[DFT (r2SCAN)] ordered BaZn₂In₁.₅Al₀.₅ (#115): C11 = 87.4 GPa, C12 = 17.1 GPa, C13 = 36.0 GPa, C33 = 77.6 GPa, C44 = 23.4 GPa, C66 = 24.4 GPa